Calculated properties

## CN₂Na₂ (C2/m)
r2SCAN results
unit cell volume (Z = 2): 126.8 Å³

## F₃Mn (R3̄m)
r2SCAN+U results
unit cell volume (hexagonal axes, 24 atoms): 409.2 Å³

## Br₂IIn₃ (P6̄m2)
PBEsol results
unit cell volume: 213.4 Å³
number of atoms in the cell: 6

## AlIn₂LiS₅ (P2₁)
PBE results
unit cell volume: 438.7 Å³
number of atoms in the cell: 18

## AgCaPt₄ (F4̄3m)
optB88-vdW results
unit cell volume: 437.7 Å³
number of atoms in the cell: 24

## Au₂IrZn₃Zr₃ (P6̄2m)
LDA results
unit cell volume: 150.5 Å³
number of atoms in the cell: 9

## CuAlO3 (Fddd)
r2SCAN+U results
unit cell volume: 764.0 Å³
number of atoms in the cell: 80
volume per atom: 9.550 Å³

## ThRuSi3 (I4mm)
r2SCAN+rVV10 results
unit cell volume: 175.7 Å³
number of formula units Z: 2

## CdHgMgS₄Zn (Pm)
PET-MAD-S 1.6 (machine-learned potential) results
unit cell volume: 186.4 Å³
number of atoms in the cell: 8

## B₂FePd (Imma)
PBEsol results
unit cell volume: 142.5 Å³
number of atoms in the cell: 16
volume per atom: 8.909 Å³

## GaNi₄Pt₄ (I4/mmm)
PET-OMat-S (machine-learned potential) results
unit cell volume: 240.0 Å³
number of atoms in the cell: 18
volume per atom: 13.33 Å³

## GaSc6AlN8 (Pmm2)
PBE results
unit cell volume: 176.0 Å³
number of atoms in the cell: 16
volume per atom: 11.00 Å³